First-principles data

## tetragonal HfFePd6 intermetallic (#123)
WC results
total magnetic moment per atom: 0.55 μ_B/atom

## orthorhombic Cu3Sn (100) contact to cubic K2Se (111)
r2SCAN+rVV10 with HSE06 band edges results
remark: this method failed a lab check: a barrier's change between two metals on one substrate
n-type SBH: 1.41 eV
p-type SBH: 1.55 eV

## Rh5Zn2Sn (I4/mmm)
r²SCAN results
shear modulus of elasticity: 81.6 GPa
elastic modulus (E): 217 GPa
Poisson coefficient: 0.33
D_calc: 11.2 g cm⁻³
B: 208 GPa
AU: 1.6

## wurtzite ZnO, complex formed by aluminum substituting for zinc and an oxygen vacancy
HSE06 results
binding energy of the complex (positive if bound) for (Al_Zn–V_O)[3+] formed from Al_Zn[+] + V_O[2+]: -1.06 eV
binding energy of the complex (positive if bound) for (Al_Zn–V_O)[+] formed from Al_Zn[+] + V_O[0]: -1.06 eV

## tetragonal barium scandium silver oxide Ba2ScAgO4 (#123)
PBEsol results
lowest optical-branch frequency at the BZ center (negative for an imaginary mode): 76.48 cm⁻¹
direction-averaged optical dielectric constant: 4.915
directionally averaged long-wavelength refractive index: 2.217
birefringence (ne − no): 0.091

## orthorhombic Ba2Pd intermetallic (#58)
r²SCAN results
formation energy from the elements: -0.45 eV/atom

## MgFe2O4 (Imma)
vdW-DF-cx results
calculated Eg: 0.00 eV

## CsPtSn2 (Cmcm)
r²SCAN results
Cs-site Vzz: -8.02 ×10²¹ V/m²
asymmetry parameter of the electric field gradient at Cs: 0.78
magnitude of the Cs quadrupole coupling constant: 0.665 MHz
highest zero-field quadrupole resonance frequency of the Cs nuclei: 0.133 MHz
Sn-site Vzz: -2.06 ×10²¹ V/m²
asymmetry parameter of the electric field gradient at Sn: 0.51